DFT results

1. aluminum tantalate (AlTaO4) in Cmmm: PBE cell volume (12 atoms) 127.3 Å³
2. CCl2Se4 in Pna21: HSE06+D3 cell volume 760.2 Å³, number of atoms in the cell 28
3. SrPtAs in P63/mmc: PBE cell volume (6 atoms) 145.4 Å³, volume per atom 24.23 Å³
4. SiGe5P8 in Pm: PBEsol cell volume 311.0 Å³, number of formula units Z 1
5. BaIn2 in P63/mmc: r2SCAN cell volume 199.1 Å³, number of formula units Z 2
6. Zn3TlInSe6 in R3: SevenNet-0 (machine-learned potential) cell volume (hexagonal axes) 892.0 Å³, number of formula units Z 3
7. TaTi3CN3 in P4mm: r2SCAN cell volume (Z = 1) 79.69 Å³
8. SrSe in P63/mmc: PET-OMAD-S (machine-learned potential) cell volume 120.5 Å³, number of atoms in the cell 4
9. Cs7CuPt4Br8Cl16 in Cmm2: HSEsol cell volume (72 atoms) 2254 Å³
10. ZnIn4P4Se in R3m: PBEsol cell volume (hexagonal axes, Z = 3) 746.6 Å³
11. Cu2CdHfS4 in I-4: r2SCAN cell volume (Z = 2) 336.8 Å³, volume per atom 21.05 Å³
12. Na4AgCl5 in R-3m: PBEsol cell volume (hexagonal axes) 648.5 Å³, number of atoms in the cell 30
13. Pb4S2SeTe in Pm: LDA cell volume (8 atoms) 223.1 Å³
14. Be3CdO4 in I-42m: r2SCAN+rVV10 cell volume 138.7 Å³, number of atoms in the cell 16
15. sodium magnesium fluoride (NaMgF3) in Pnma: RPBE cell volume (Z = 4) 249.0 Å³
16. c-boron arsenide: PBEsol cell volume 108.8 Å³, number of formula units Z 4